Computed values

BCTh [No. 12] was studied in PBEsol with the coupling to phonons, where its electronic heat capacity coefficient γ_el equals 4.96 mJ/(mol K²).